Computed values

rhombohedral Ba2YBiO6 (R-3, #148) by r2SCAN meta-GGA → magnetic moment 0.00 μB/formula unit
cubic NiAl2 (Fm-3m, #225) by r2SCAN meta-GGA → net moment 0.00 μB/formula unit
triclinic ScSi2O4(OH)3 (P1, #1) by r²SCAN+rVV10 → total magnetic moment per formula unit 0.00 μB
cubic MnRhPdGa (F-43m, #216) by HSE06 hybrid DFT (remark: another spin order may be lower) → magnetic moment 5.02 μB/formula unit
NaCeScCl6 (C2/c) by r²SCAN+U → net moment 2.00 μB/formula unit
KNbO2F (P4/mmm) by r²SCAN+rVV10 → magnetic moment 0.00 μB/formula unit
rhombohedral Sc2SeS (R3m, #160) by r2SCAN meta-GGA → net magnetic moment 0.00 μB per formula unit
rutile osmium dioxide by r2SCAN meta-GGA → total spin moment 0.00 μB per formula unit
orthorhombic La3Mn2N5 (Immm, #71) by HSE06 hybrid DFT (remark: not the ground state) → magnetic moment 8.0 μB per formula unit
CaY5Ni2N6 (P4mm) by DFT (PBEsol) (remark: the magnetic order is undecided) → total magnetic moment per formula unit 0.62 μB
tetragonal PrIr2Ge2 (P4/nmm, #129) by PBEsol+SOC (remark: another spin order may be lower) → net magnetic moment 1.95 μB per formula unit
cubic LiIr2Sb (Fm-3m, #225) by r2SCAN meta-GGA → total spin moment per formula unit 0.00 μB